Compound; Symmetry; Case; Theory; Remark; Result
YTiB4; #191; using the YZrB4 cell parameters; PBEsol+DMFT; -; "largest long-lived d-shell local moment in the paramagnetic state 0.035 Bohr magnetons; largest equal-time local magnetic moment of any d shell 1.531 Bohr magnetons; quasiparticle mass enhancement 1/Z 1.049"
C2H3N; P21/c; -; r2SCAN+D3(BJ); doubtful; harmonic mean of the directional hole effective masses 5.538 m_e
Ir3Cu2; R-3m; (0001) surface, 10.7 Å film; optB88-vdW; doubtful: it includes the strain energy of another functional's geometry; surface energy σ 2.47 J m-2
Sc2N; P-3m1; -; AM05; -; volume per atom 15.9 A^3/atom